K₂HgSnSe₄ (I4̄2m, No. 121), at 1 GPa
functional: DFT (r2SCAN)
remark: without LO-TO splitting
maximum zone-center phonon frequency (no LO-TO splitting): 241 cm⁻¹

CuAl₂S₄ (I4̄2m, No. 121)
functional: DFT (r2SCAN)
Al–S nearest-neighbor distance: 2.26 Å
Cu–S nearest-neighbor distance: 2.29 Å